Calculated properties

formula	space group	case	functional	remark	result
Ti3Pt5 contact on Si (001)	-	-	r2SCAN	-	interfacial energy γ 0.60 J/m2
orthorhombic Ga4O7Sn	Pmn21	hole-type charge carriers	HSE06+SOC	-	900 K Seebeck coefficient when doped to 1e+18 carriers per cubic centimeter 795 uV/K; 900 K Seebeck coefficient when doped to 1e+19 carriers per cubic centimeter 596 uV/K; 900 K Seebeck coefficient when doped to 1e+20 carriers per cubic centimeter 398 uV/K; 900 K Seebeck coefficient when doped to 1e+21 carriers per cubic centimeter 199 uV/K
Hf (0001)/1L SnSe2 junction	-	-	r2SCAN+rVV10 with HSE06 band edges	the sheet didn't stay whole; this method failed a lab check: a barrier's change between two contacts, against spectra	n-SBH 0.742 eV; p-SBH 0.693 eV
V4Ge2CN	P-3m1	-	r2SCAN	-	shear elastic modulus 96.1 GPa; tensile modulus 238 GPa; lateral contraction ratio ν 0.24; D_calc 6.59 g/cm^3; bulk modulus 151 GPa; universal elastic anisotropy (AU) 0.39
tetragonal BeCdTe2	I-42d	Te-site F, at the allowed chemical potentials that minimize its formation energy	r2SCAN+rVV10 with HSE06 band edges	-	defect formation energy of the +1 charge state for EF at the valence band edge 1.34 eV; defect formation energy of the 0 charge state for EF at the valence band edge 2.66 eV; defect formation energy of the -1 charge state for EF at the valence band edge 3.52 eV; defect formation energy of the -2 charge state for EF at the valence band edge 6.33 eV; defect formation energy of the -3 charge state for EF at the valence band edge 8.59 eV
tetragonal Al4Au3PdSr2	P-4m2	-	r2SCAN	-	absolute value of eQV_zz/h at the palladium nucleus 125 MHz; highest NQR transition frequency for Pd 37.5 MHz
trigonal COTi3	P3112	-	r2SCAN	-	shear elastic modulus 93 GPa; tensile modulus 239 GPa
CdSbAt	P21/m	-	r2SCAN+rVV10	-	in-plane electron effective mass 0.16 m_e; electron DOS effective mass 0.18 m_e; conduction-band effective DOS at 300 K 1.9e+18 cm⁻³; energy of the next conduction band above the lowest one 0.84 eV; hole effective mass 0.63 m_e; intralayer hole effective mass 0.44 m_e
trigonal Al2LaLuO6	P-3m1	pressurized to 20 GPa	HSE06	-	relative volume variation -9.043 %
hexagonal B2Nd3Ni13	P6/mmm	-	r2SCAN	-	unscreened intraband plasma energy 2.52 eV; lowest plasmon energy ħω_pl 13.74 eV; localised surface plasmon Q factor (−ε1/ε2) for 633 nm light 0.26; solar absorptance of an opaque sample 36 %; VLT (10 nm film) 21 %; bandwidth of hyperbolic dispersion 0.00 eV
orthorhombic NbV4W3	Pmmm	-	r2SCAN	-	⟨ε2^inter⟩ (800–2500 nm) 26
monoclinic BiTeZr3	P21/m	-	r2SCAN+rVV10	-	unscreened intraband plasma energy 2.57 eV; smallest eigenvalue of the unscreened plasma frequency tensor 2.39 eV; lowest plasmon energy ħω_pl 17.17 eV; solar absorptance of an opaque sample 49 %; VLT (10 nm film) 30 %; bandwidth of hyperbolic dispersion 0.00 eV